Computed values

When LiNbO2 (space group P63/mmc) (+0.75% biaxial strain in the (0001) plane) is calculated with PET-MAD-S 1.6 (machine-learned potential), the strain energy per atom is 1.500 meV/atom and the average in-plane stress (tensile positive) is 3.313 GPa.
We ran DFT (LDA) on Ag5 Cu1 Sn6 (space group P-3m1) (-0.5% (0001) biaxial strain) (remark: doubtful) and found that its strain energy per atom is 0.678 meV/atom.
When Al1 Sb1 (uniaxially strained by +1.5% along [001]) is calculated with PET-OMat-S (machine-learned potential), the strain energy per atom is 1.167 meV/atom and the longitudinal stress in uniaxial tension (+) or compression (−) is 0.815 GPa.
We ran GFN1-xTB (tight binding) on In1 P1 (uniaxially strained by -2.25% along [001]) and found that its strain energy per atom is 1.968 meV/atom and its longitudinal stress in uniaxial tension (+) or compression (−) is -1.035 GPa.
We ran PET-OMAD-S (machine-learned potential) on Ca1 O6 Sr1 Ta2 (space group Imm2) (-3.6% (001) biaxial strain) and found that its strain energy per atom is 26.55 meV/atom and its average in-plane stress (tensile positive) is -9.793 GPa.
When cubic BaTiO3 (uniaxially strained by +0.5% along [110]) is calculated with vdW-DF-cx, the strain energy per atom is 0.288 meV/atom and the longitudinal stress in uniaxial tension (+) or compression (−) is 1.450 GPa.
When rock-salt TiN (space group Fm-3m) (+2% uniaxial strain along [111], other dimensions held) is calculated with GFN1-xTB (tight binding), the strain energy per atom is 4.792 meV/atom and the longitudinal stress in uniaxial tension (+) or compression (−) is 7.042 GPa.
When C (space group Fd-3m) (+1% biaxial strain in the (001) plane) is calculated with PBE+D3(BJ), the strain energy per atom is 3.907 meV/atom and the average in-plane stress (tensile positive) is 10.80 GPa.
When rock-salt CaSe (+3% uniaxial deformation along [001], cell otherwise fixed) is calculated with DFT-PBE, the strain energy per atom is 6.918 meV/atom and the longitudinal stress in uniaxial tension (+) or compression (−) is 2.639 GPa.
We ran DFT-r2SCAN on Au ((110) plane strained biaxially by +3%, remaining dimensions unchanged) (remark: doubtful) and found that its strain energy per atom is 27.51 meV/atom.
When rock-salt PbSe (space group Fm-3m) (uniaxially strained by +1.2% along [001]) is calculated with PET-OMat-S (machine-learned potential), the strain energy per atom is 1.304 meV/atom and the longitudinal stress in uniaxial tension (+) or compression (−) is 1.141 GPa.
When ordered Si0.5Ge0.125Sn0.375 (space group P2) (+3% uniaxial deformation along [010], cell otherwise fixed) is calculated with GFN1-xTB (tight binding), the strain energy per atom is 6.446 meV/atom and the longitudinal stress in uniaxial tension (+) or compression (−) is 2.662 GPa.
We ran SevenNet-l3i5 (machine-learned potential) on F6 K1 Rb1 Rh1 (space group F-43m) (uniaxially strained by +0.75% along [001]) and found that its strain energy per atom is 0.054 meV/atom and its longitudinal stress in uniaxial tension (+) or compression (−) is 0.124 GPa.
When ordered In0.5Ga0.5N (space group P3m1) ((0001) plane strained biaxially by +2.4%, remaining dimensions unchanged) is calculated with DFT-PBEsol, the strain energy per atom is 15.00 meV/atom and the average in-plane stress (tensile positive) is 7.698 GPa.
We ran DFT-PBEsol on ordered Mg0.5Zn0.5O (space group I-42d) (-0.5% (100) biaxial strain) and found that its strain energy per atom is 0.204 meV/atom and its average in-plane stress (tensile positive) is -0.488 GPa.
When Ti (space group P6/mmm) (uniaxially strained by -0.5% along [1-100]) is calculated with GFN1-xTB (tight binding), the strain energy per atom is 0.095 meV/atom and the longitudinal stress in uniaxial tension (+) or compression (−) is -0.876 GPa.